trigonal ordered Hg0.5Zn0.5Te in P3m1, #156 | MACE-MPA-0+D3(BJ) (machine-learned potential) | unit cell volume: 127.2 Å³ | number of atoms in the cell: 4
orthorhombic CV2 in Pbcn, #60 | GGA-PBEsol | unit cell volume: 128.3 Å³ | number of formula units Z: 4
low-temperature orthorhombic lanthanum cuprate | SevenNet-l3i5 (machine-learned potential) | unit cell volume: 390.9 Å³ | number of formula units Z: 4 | volume per atom: 13.96 Å³
tetragonal FeInLi2O4 in I-4m2, #119 | LDA | unit cell volume (Z = 2): 148.9 Å³
monoclinic Hf2Se3Te in Cm, #8 | r2SCAN+D3(BJ) | unit cell volume: 322.4 Å³ | number of formula units Z: 2
monoclinic Fe2CoSe4 in C2/m, #12 | GGA-PBEsol | unit cell volume: 213.8 Å³ | number of atoms in the cell: 14
Sc2Cu2In in P4/mbm | r²SCAN | unit cell volume (Z = 2): 179.0 Å³ | volume per atom: 17.90 Å³
tetragonal SnY4SiS2 in I-4m2, #119 | GGA-PBEsol | unit cell volume: 376.6 Å³ | number of formula units Z: 2
cubic CdMg3 in Pm-3m, #221 | MS-B86bl | unit cell volume: 88.78 Å³ | number of formula units Z: 1
CuAl2-type dichromium boride | r²SCAN | unit cell volume (12 atoms): 110.8 Å³
Ca2ZnBr6 in P-31m | vdW-DF3-opt2 | unit cell volume (Z = 1): 266.6 Å³
TlInAl2Po4 in P4/mcc | HSE | unit cell volume (Z = 2): 532.6 Å³ | volume per atom: 33.29 Å³
rhombohedral Sc3YSb4 in R-3m, #166 | GGA-PBEsol | unit cell volume (hexagonal axes): 612.2 Å³ | number of atoms in the cell: 24
rhombohedral NbZr3C2N2 in R-3m, #166 | GGA-PBEsol | unit cell volume (hexagonal axes): 283.6 Å³ | number of formula units Z: 3
monoclinic In3NP2 in Pm, #6 | r²SCAN | unit cell volume: 262.5 Å³ | number of formula units Z: 2 | volume per atom: 21.88 Å³
RbRuO3 in R-3m | GGA-PBEsol | unit cell volume (hexagonal axes, Z = 6): 451.1 Å³
tetragonal P2O2Se in I4/mmm, #139 | GGA-PBEsol | unit cell volume: 122.1 Å³ | number of formula units Z: 2
rhombohedral carbon (C) in R-3m, #166 | r2SCAN+rVV10 | unit cell volume (hexagonal axes): 107.0 Å³ | number of atoms in the cell: 12
trigonal ZnMn8Nb3 in P3m1, #156 | HSE | unit cell volume: 148.8 Å³ | number of formula units Z: 1
cubic potassium bismuthide | optB88-vdW | unit cell volume (16 atoms): 622.6 Å³
hexagonal VNb3Te8 in P-6m2, #187 | rVV10 | unit cell volume: 329.9 Å³ | number of formula units Z: 1
GeSiC2 in P3m1 | MACE-MPA-0 (machine-learned potential) | unit cell volume (4 atoms): 45.98 Å³
orthorhombic Pt2CrW in Cmmm, #65 | SevenNet-l3i5 (machine-learned potential) (remark: not the ground state) | unit cell volume (Z = 2): 118.1 Å³
hexagonal chromium dinitride (CrN2) in P-6m2, #187 | HSE | unit cell volume (3 atoms): 22.76 Å³